First-principles data

Within rev-vdW-DF2, InSiTe3 in P-31m is found to have a unit cell volume (10 atoms) of 311.8 Å³.
Ta₃Hg₂N in P4₁32, no. 213 was studied in r²SCAN, where its volume of the unit cell (Z = 4) equals 375.8 Å³.
Within r²SCAN, YCoGa₂ in Cmcm, no. 63 is found to have a cell volume V (16 atoms) of 275.7 Å³.
Cu₆MgAl in Fm3̄m, no. 225 was studied in r²SCAN+D3(BJ)-ATM+SOC, where its cell volume V (32 atoms) equals 393.2 Å³.
Within PET-OMat-S (machine-learned potential), Mo₂VC in P6₃/mmc, no. 194 is found to have a cell volume of 105.5 Å³, a number of atoms in the cell of 8 and a volume per atom of 13.19 Å³.
Ba₂Zn₃GaSn₄ in P4̄m2, no. 115 was studied in HSE, where its unit cell volume (10 atoms) equals 261.9 Å³.
Within r²SCAN, Co₂Pt in C2/m, no. 12 is found to have a unit cell volume (Z = 4) of 150.7 Å³.
Ca₅V₃O₁₃ in P6₃/m, no. 176 was studied in r²SCAN, where its volume of the conventional unit cell equals 580.0 Å³ and its number of atoms in the cell equals 42.
Within r²SCAN+rVV10, Rb₃Na₃CdI₈ in R3̄m, no. 166 is found to have a unit cell volume (hexagonal axes, Z = 3) of 1859 Å³.
Within r²SCAN+rVV10, RbTlO in C2/m is found to have a unit cell volume of 297.6 Å³ and a number of atoms in the cell of 12.
Within r²SCAN+rVV10, In₂₄GeBi₂₂Te in Pmm2, no. 25 is found to have a unit cell volume (Z = 1) of 1453 Å³.
Within r²SCAN+U, LiPm₂FeO₆ in R3̄, no. 148 is found to have a unit cell volume (hexagonal axes) of 324.0 Å³ and a number of atoms in the cell of 30.
Within r²SCAN, ZnIn₂SiO₆ in P6̄m2, no. 187 is found to have a volume of the conventional unit cell (10 atoms) of 116.0 Å³.
Within r²SCAN, dichromium nitride (Cr₂N) in P2₁/c, no. 14 is found to have a volume of the conventional unit cell (Z = 2) of 62.88 Å³.
Within r²SCAN, RhAl₃ in Pm3̄m, no. 221 is found to have a cell volume (4 atoms) of 56.84 Å³.
KNa₂BN₂ in I4/mmm, no. 139 was studied in PET-OMAD-S (machine-learned potential), where its volume of the unit cell (12 atoms) equals 182.0 Å³ and its volume per atom equals 15.17 Å³.
Li11MgFe12Se12S12 in C2 was studied in r²SCAN+rVV10, where its volume of the conventional unit cell (96 atoms) equals 2021 Å³ and its volume per atom equals 21.05 Å³.
Within GGA-PBEsol, HfTiSiGe in Pm is found to have a cell volume of 129.4 Å³, a number of atoms in the cell of 8 and a volume per atom of 16.18 Å³.
Within r²SCAN, Sc₃VFe₈ in R3m, no. 160 is found to have a unit-cell volume (hexagonal axes, Z = 3) of 511.9 Å³.
Within GGA-PBEsol, Ni₂Co₃In₃ in P6̄2m, no. 189 is found to have a cell volume V (Z = 1) of 116.6 Å³ and a volume per atom of 14.58 Å³.
Within r²SCAN, aluminum vanadate (AlVO₄) in R3̄, no. 148 is found to have a unit-cell volume (hexagonal axes) of 437.0 Å³, a number of atoms in the cell of 36 and a volume per atom of 12.14 Å³.
Within HSE, TlIn4I4Br in Immm is found to have a unit cell volume of 850.2 Å³ and a number of formula units Z of 2.
Within LAK, Ti₄BN₃ in Pm3̄m, no. 221 is found to have a cell volume of 81.15 Å³ and a number of atoms in the cell of 8.
Within r²SCAN, SrNbVO₆ in P2₁2₁2, no. 18 is found to have a unit cell volume of 496.8 Å³ and a number of formula units Z of 4.
Within HSE, YGaGe in P6₃/mmc, no. 194 is found to have a volume of the unit cell (Z = 2) of 122.8 Å³.
CsSrLuCl₆ in P312, no. 149 was studied in GGA-PBE, where its volume of the unit cell (Z = 1) equals 350.3 Å³.
CrTi₂V₂O₈ in Pc, no. 7 was studied in r²SCAN+U, where its unit cell volume (Z = 2) equals 264.9 Å³.
Within r²SCAN, Sn3Ge5Si2O20 in P2 is found to have a unit-cell volume (30 atoms) of 290.1 Å³.
Within MACE-MPA-0 (machine-learned potential), Pt2Ni3 in Pm is found to have a unit-cell volume (Z = 2) of 130.6 Å³ and a volume per atom of 13.06 Å³.
SrCaSc2As2O2 in Pm was studied in rVV10, where its unit cell volume (8 atoms) equals 176.7 Å³.
CaMgF₄ in P4/mmm, no. 123 was studied in revPBE, where its cell volume (6 atoms) equals 76.39 Å³.
Within r²SCAN+SOC, Au2In2S3Se in C2 is found to have a conventional cell volume of 406.7 Å³ and a number of formula units Z of 2.